We ran r2SCAN+SOC on strontium silver selenide (SrAg2Se2) (C2/c) and found that its effective mass of electrons is 0.21 m0.
We ran r²SCAN on Th5Ge4As (I4/m) and found that its ε″ (interband, 0.5 eV) is 4.5, its ε″ (interband, 0.75 eV) is 9.2, its ε″ (interband, 1 eV) is 17, its ε″ (interband, 1.25 eV) is 19, its ε″ (interband, 1.5 eV) is 16 and its ε″ (interband, 2 eV) is 12.
We ran r²SCAN on calcium americium vanadium oxide (CaAmV2O8) (I-4m2) and found that its calculated min. direct gap is 0.71 eV and its calculated band-gap energy (incl. SOC) is 0.56 eV.
When Bi (Pnma) (at 2 GPa) is calculated with GGA-PBEsol (remark: doubtful), the D(E) averaged from about 0.2 eV below to about 0.2 eV above E_F is 0.404 states/eV per atom.
When CdNiOS (P4/nmm) is calculated with v2-sregTM, the D(E) averaged from about 0.2 eV below to about 0.2 eV above E_F is 0.539 states/eV per atom.
When Al4CO4 (Cmc21) is calculated with r²SCAN, the average on-site harmonic force constant for aluminum is 376 N/m, the average on-site harmonic force constant for carbon is 375 N/m and the average on-site harmonic force constant for oxygen is 298 N/m.
When La2Pt4AuGa3 (P-4m2) is calculated with r²SCAN, the V_zz(La) is 5.46 ×10²¹ V/m², the EFG asymmetry parameter η at the La site is 0.93, the magnitude of e²qQ/h at the La site is 27.2 MHz and the highest La NQR frequency is 5.29 MHz.
We ran HSE06+D3 on InSb3Se2Te4 (Pm) and found that its crystal density is 6.272 g/cm³, its average distance from each atom to its closest neighbor is 2.860 Å, its length of lattice vector a is 7.207 Å, its unit cell dimension b is 4.173 Å, its lattice constant c is 10.38 Å and its lattice angle β of the conventional cell is 103.2 °.
We ran r2SCAN with HSE06 band edges on P on Si's site in BeCdSi2P4 (I-4) (site 2d at 0 0.5 0.75, in the growth that favours it most) (remark: further charges may be stable) and found that its energy of defect formation with the Fermi level at the gap centre is 0.62 eV.
When Ca2FeAlO5 (Ima2) is calculated with r²SCAN, the mean atomic volume is 12.0 Å³ per atom.
When SiBi4Se7 (P-3m1) is calculated with rVV10, the bulk modulus B_0 is 40 GPa.
When K on Ba's site in BaLa2PdO5 (P4/mbm) is calculated with HSE (remark: further charges may be stable), the E(-/0) - E_VBM is 0.41 eV and the E_CBM - E(-/0) is 3.87 eV.
When WSnS2Se2 (R3m) (at 3 GPa) is calculated with rSCAN, the D(E) averaged from about 0.2 eV below to about 0.2 eV above E_F is 0.132 states/eV per atom.
We ran DFT-LDA on titanium telluride (TiTe3) (P4/mmm) (remark: doubtful) and found that its avg. Fermi velocity v_F is 3.915 10⁵ m/s.
We ran HSE06+D3 on Be2PoTe (I-42d) and found that its calculated min. direct gap is 2.23 eV, its calculated band-gap energy (incl. SOC) is 1.61 eV, its crystal density is 6.58 g/cm³ and its signed distance to the hull of all other phases (positive above) is 2 meV/atom.
When substitutional Co on the Mg site in magnesium palladium platinum oxide (MgPd2PtO6) (Cmmm) (in equilibrium with the phases into which the crystal would decompose) is calculated with r2SCAN with HSE06 band edges, the formation energy E_f of the defect with charge 0 for a Fermi level at the top of the valence band is 1.01 eV.